DFT results

According to DFT (r2SCAN), KNaTiF6 (space group P4/nmm, tetragonal) has a cell volume of 284.0 Å³, a number of formula units Z of 2 and a volume per atom of 15.78 Å³.
According to DFT (r2SCAN), W3MoGeSi7 (space group Amm2, orthorhombic) has a volume of the unit cell of 326.9 Å³ and a number of formula units Z of 2.
At the DFT (r2SCAN) level, HfCu2Au (space group Pmmn, orthorhombic) shows a cell volume of 121.4 Å³, a number of atoms in the cell of 8 and a volume per atom of 15.17 Å³.
According to r2SCAN+D3, bcc Nb has a unit cell volume (2 atoms) of 35.36 Å³ and a volume per atom of 17.68 Å³.
At the SevenNet-l3i5 (machine-learned potential) level, LiBaScTeO6 (space group F-43m, cubic) shows a cell volume V of 503.9 Å³ and a number of formula units Z of 4.
According to r2SCAN0, K3AcBr6 (space group C2/m, monoclinic) has a unit cell volume (Z = 2) of 841.2 Å³.
According to hybrid DFT (HSE06), AgInTeSe (space group Pc, monoclinic) has a conventional cell volume (16 atoms) of 498.9 Å³.
According to DFT (PBEsol), B82 Ni2In has a conventional cell volume (6 atoms) of 80.74 Å³.
At the DFT (r2SCAN) level, NbGeAs (space group P4/nmm, tetragonal) shows a cell volume V (Z = 2) of 102.0 Å³.
At the DFT (r2SCAN) level, Fe2OsAs6 (space group Pnnm, orthorhombic) shows a unit cell volume (Z = 2) of 283.7 Å³.
According to GAM, Sn5STe4 (space group R-3m, rhombohedral) has a conventional cell volume (hexagonal axes) of 1027 Å³ and a number of atoms in the cell of 30.
According to DFT (PBEsol), PbSi3C2Ge2 (space group Pmm2, orthorhombic) has a volume of the conventional unit cell (Z = 1) of 142.3 Å³.